DFT results

AuRhMg₂ (space group P4/mmm, #123) by DFT-r2SCAN → resistivity temperature coefficient α at 300 K 0.36 % per K, ρ(77 K) 1.1 micro-ohm cm, 300 K resistivity of a 8 nm line along the most conductive of the three axes 21 micro-ohm cm, current-weighted MFP at 300 K 29 nm, Drude relaxation time at 300 K 28 fs, κe (Wiedemann–Franz, 300 K) 120 W/m-K
Ru₂LaSi₂ (space group I4/mmm, #139) by DFT-r2SCAN → resistivity temperature coefficient α at 300 K 0.38 % per K, ρ(77 K) 2.4 micro-ohm cm, 300 K resistivity of a 8 nm line along the most conductive of the three axes 21 micro-ohm cm, current-weighted MFP at 300 K 10 nm, Drude relaxation time at 300 K 17 fs, κe (Wiedemann–Franz, 300 K) 44 W/m-K
TiNbP (space group Pnma) by DFT-r2SCAN → resistivity temperature coefficient α at 300 K 0.40 % per K, ρ(77 K) 3.5 micro-ohm cm, 300 K resistivity of a 8 nm line along the most conductive of the three axes 57 micro-ohm cm, current-weighted MFP at 300 K 7.8 nm, Drude relaxation time at 300 K 18 fs, κe (Wiedemann–Franz, 300 K) 21 W/m-K
Ti₈ON₄ (space group P4̄m2, #115) by DFT-r2SCAN → resistivity temperature coefficient α at 300 K 0.42 % per K, ρ(77 K) 9.1 micro-ohm cm, 300 K resistivity of a 8 nm line along the most conductive of the three axes 96 micro-ohm cm, current-weighted MFP at 300 K 2.4 nm, Drude relaxation time at 300 K 6.7 fs, κe (Wiedemann–Franz, 300 K) 8.6 W/m-K
SnAgY (space group P6₃mc, #186) by PBEsol+SOC → resistivity temperature coefficient α at 300 K 0.35 % per K, ρ(77 K) 5.1 micro-ohm cm, 300 K resistivity of a 8 nm line along the most conductive of the three axes 71 micro-ohm cm, current-weighted MFP at 300 K 26 nm, Drude relaxation time at 300 K 43 fs, κe (Wiedemann–Franz, 300 K) 26 W/m-K
Ga₂Nb₃TiC₂ (space group P3m1, #156) by DFT-r2SCAN → resistivity temperature coefficient α at 300 K 0.40 % per K, ρ(77 K) 3.8 micro-ohm cm, 300 K resistivity of a 8 nm line along the most conductive of the three axes 38 micro-ohm cm, current-weighted MFP at 300 K 6.4 nm, Drude relaxation time at 300 K 13 fs, κe (Wiedemann–Franz, 300 K) 23 W/m-K